Computed values

r²SCAN predicts that RbCdHfF7 (Cmcm, no. 63) has a ΔE_hull of 0.0 meV atom⁻¹, a crystal binding energy relative to isolated atoms of 4.89 eV atom⁻¹, a ρ of 5.28 g/cm^3 and a ΔEf with SOC of -3.451 eV atom⁻¹.
r²SCAN+U gives Na2TlCrF8 (Cmmm, no. 65) a ΔE_hull of 24 meV atom⁻¹, a ρ of 4.56 g/cm^3 and a ΔEf with SOC of -2.697 eV atom⁻¹.
r²SCAN+U predicts that CeAsO4 (P2_1/c, no. 14) has a ΔE_hull of 6 meV atom⁻¹ and a ρ of 5.66 g/cm^3.
r²SCAN+rVV10 predicts that AgHI (C2/m) has a ΔE_hull of 17 meV atom⁻¹, a crystal binding energy relative to isolated atoms of 2.48 eV atom⁻¹, a ρ of 5.00 g/cm^3 and a ΔEf with SOC of -0.155 eV atom⁻¹.
r²SCAN+rVV10 gives C14H19CrNO2S2 (P-1, no. 2) a ΔE_hull of 192 meV atom⁻¹, a crystal binding energy relative to isolated atoms of 4.61 eV atom⁻¹ and a ρ of 1.59 g/cm^3.
r²SCAN+rVV10 predicts that LiCeBiS4 (Imma, no. 74) has a ΔE_hull of 59 meV atom⁻¹, a crystal binding energy relative to isolated atoms of 4.30 eV atom⁻¹, a ρ of 4.45 g/cm^3 and a ΔEf with SOC of -1.275 eV atom⁻¹.
r²SCAN+U+rVV10 predicts that Bi3Mn4O12(NO3) (P312) has a ΔE_hull of 0.0 meV atom⁻¹, a ρ of 6.58 g/cm^3 and a ΔEf with SOC of -1.472 eV atom⁻¹.
r²SCAN predicts that Rb2ScSi4O10F (I4/m, no. 87) has a ΔE_hull of 0.0 meV atom⁻¹, a crystal binding energy relative to isolated atoms of 6.09 eV atom⁻¹ and a ρ of 3.17 g/cm^3.
r²SCAN+rVV10 gives Ba2Cu2ThTe5 (C2/m, no. 12) a ΔE_hull of 0.0 meV atom⁻¹, a crystal binding energy relative to isolated atoms of 4.48 eV atom⁻¹, a ρ of 6.69 g/cm^3 and a ΔEf with SOC of -1.318 eV atom⁻¹.
r²SCAN predicts that MgSO4 (I-4, no. 82) has a ΔE_hull of 63 meV atom⁻¹, a crystal binding energy relative to isolated atoms of 4.73 eV atom⁻¹ and a ρ of 1.96 g/cm^3. When MgSO4 (orthorhombic) is measured, the density is 2.908 g/cm³ (calculated from unit cell, X-ray). When MgSO4 (phase not stated) is measured, the cohesive energy is 2708.1 kJ/mol, or 4.6779 eV per atom (298.15 K, atomisation enthalpy at 298 K).
r²SCAN predicts that Zr(Se2O5)(SeO4) (Cc) has a ΔE_hull of 39 meV atom⁻¹, a crystal binding energy relative to isolated atoms of 4.35 eV atom⁻¹ and a ρ of 3.80 g/cm^3.
r²SCAN gives KBS2 (R-3c, no. 167) a ΔE_hull of 0.0 meV atom⁻¹, a crystal binding energy relative to isolated atoms of 4.26 eV atom⁻¹ and a ρ of 1.90 g/cm^3.
r²SCAN predicts that TiPN3 (P-1) has a ΔE_hull of 109 meV atom⁻¹, a crystal binding energy relative to isolated atoms of 5.47 eV atom⁻¹ and a ρ of 4.09 g/cm^3.
r²SCAN predicts that Gd2Ti4O11 (C2/c, no. 15) has a ΔE_hull of 0.0 meV atom⁻¹, a crystal binding energy relative to isolated atoms of 6.92 eV atom⁻¹ and a ρ of 5.61 g/cm^3.
r²SCAN+rVV10 gives (NH4)2Zn5(HPO3)6·4H2O (P-1) a ΔE_hull of 14 meV atom⁻¹, a crystal binding energy relative to isolated atoms of 4.09 eV atom⁻¹ and a ρ of 2.58 g/cm^3.
r²SCAN+U predicts that CuGa2O4 (I4_1/amd, no. 141) has a ΔE_hull of 51 meV atom⁻¹ and a ρ of 6.20 g/cm^3. In experiments on CuGa2O4 (spinel, Fd-3m), the density is 6.17 g/cm³ (X-ray density).
r²SCAN predicts that Sc2(SeO4)3 (P2_1/c, no. 14) has a ΔE_hull of 0.0 meV atom⁻¹, a crystal binding energy relative to isolated atoms of 4.58 eV atom⁻¹ and a ρ of 3.36 g/cm^3. Experiment gives it a density of 3.37 g/cm³ (monoclinic, X-ray density).
r²SCAN predicts that Na2OsO4 (P-62m, no. 189) has a ΔE_hull of 10 meV atom⁻¹, a crystal binding energy relative to isolated atoms of 4.61 eV atom⁻¹, a ρ of 6.06 g/cm^3 and a ΔEf with SOC of -1.529 eV atom⁻¹.
r²SCAN predicts that AcZnTaO5 (C2/c, no. 15) has a ΔE_hull of 33 meV atom⁻¹, a crystal binding energy relative to isolated atoms of 6.42 eV atom⁻¹, a ρ of 8.19 g/cm^3 and a ΔEf with SOC of -3.021 eV atom⁻¹.
r²SCAN+rVV10 gives CsSnS3 (P-1, no. 2) a ΔE_hull of 0.0 meV atom⁻¹, a crystal binding energy relative to isolated atoms of 3.57 eV atom⁻¹, a ρ of 3.83 g/cm^3 and a ΔEf with SOC of -0.873 eV atom⁻¹. Experimentally, it has a density of 3.78 g/cm³ (triclinic, single crystal, calculated from X-ray cell).
r²SCAN predicts that SrSb2B4O12 (C2/c, no. 15) has a ΔE_hull of 0.0 meV atom⁻¹, a crystal binding energy relative to isolated atoms of 5.79 eV atom⁻¹, a ρ of 4.28 g/cm^3 and a ΔEf with SOC of -2.326 eV atom⁻¹.
r²SCAN+U gives M-type hexaferrite BaFe12O19 a ΔE_hull of 0.0 meV atom⁻¹ and a ρ of 5.26 g/cm^3. Measurements on it find a density of 5.358 g/cm³ (M-type hexaferrite, ceramic, X-ray density, XRD Rietveld refinement).
r²SCAN+rVV10 predicts that PtSnSe4 (C2/m, no. 12) has a ΔE_hull of 7 meV atom⁻¹, a crystal binding energy relative to isolated atoms of 3.86 eV atom⁻¹, a ρ of 7.33 g/cm^3 and a ΔEf with SOC of -0.459 eV atom⁻¹.
r²SCAN predicts that Ca2CuRuO6 (P2_1/c, no. 14) has a ΔE_hull of 31 meV atom⁻¹, a crystal binding energy relative to isolated atoms of 5.07 eV atom⁻¹ and a ρ of 5.11 g/cm^3.